Computed values

| compound | space group | system | functional | remark | result |
|---|---|---|---|---|---|
| BaMgGa2Si | No. 44 | - | r2SCAN | - | states at the Fermi level per eV per atom of its element (Ba 5d) 0.18; states at the Fermi level per eV per atom of its element (Ga 4s) 0.043; states at the Fermi level per eV per atom of its element (Ga 4p) 0.21; states at the Fermi level per eV per atom of its element (Si 3p) 0.19 |
| CuZn(OH)3Cl | No. 11 | - | r2SCAN+rVV10 | - | magnetic moment 0.00 μB per atom |
| Ge3AsTe6 | No. 11 | - | r2SCAN+D4 | - | calculated band gap 0.00 eV |
| C11H12O5 | No. 9 | - | r2SCAN+rVV10 | - | distance to the next valence band 0.00 eV |
| LaP2 | No. 9 | - | r2SCAN | - | elastic constant (C11) 120 GPa; elastic constant (C12) 46.8 GPa; elastic constant (C13) 43.9 GPa; elastic constant (C22) 122 GPa; elastic constant (C23) 41.3 GPa; elastic constant (C33) 130 GPa |
| HfCu2Si2 | No. 139 | - | SevenNet-0 (machine-learned potential) | - | bulk modulus 138 GPa |
| MgAuGa5 | No. 123 | - | r2SCAN | - | interband ε2 (3 eV) 12; interband ε2 (5 eV) 2.5 |
| Y3SnN2 | No. 194 | - | r2SCAN | - | colour CIELAB (L*) 74; colour CIELAB (a*) 3; colour CIELAB (b*) 9; colour CIELAB (C*) 9 |
| Pb2FeTaO6 | No. 123 | - | r2SCAN | not the ground state | density 9.639 g/cm³; mean distance to the nearest neighbour 2.121 Å; lattice constant a 3.987 Å; lattice constant c 8.098 Å; mean distance from the Pb site to its 12 nearest neighbours 2.844 Å |
| BaMg3Au | No. 11 | - | r2SCAN | - | resistivity times mean free path along worst axis 22.7 ×10⁻¹⁶ Ω m² |
| interface between YSi and CdTe(001) | - | - | r2SCAN | - | interface energy -0.08 J/m² |
| MgPdCm2O6 | No. 14 | - | r2SCAN shifted to the HSE06 gap | - | refractive index at 589 nm (at 59° from a) 2.46; refractive index at 589 nm (at 24° from c) 2.47; refractive index at 589 nm (along b) 2.50 |
| Pb4GeSn3 | No. 38 | (010) in-plane biaxial strain of -1.6% | PET-MAD-S 1.6 (machine-learned potential) | - | lowest optical phonon at the zone centre (negative if imaginary) 18.85 cm⁻¹ |
| TlWAsO6 | No. 46 | - | r2SCAN shifted to the HSE06 gap | - | refractive index at 589 nm (along a) 2.25; refractive index at 589 nm (along b) 2.28; refractive index at 589 nm (along c) 2.23 |
| SnTe2 | P21/c | - | r2SCAN+D3(BJ) | - | volume 37.1 Å³ per atom |
| PtNi5 | No. 187 | (0001) in-plane biaxial strain of +0.75% | HSE06 | doubtful; without LO-TO splitting | highest zone-center phonon 268 cm⁻¹ |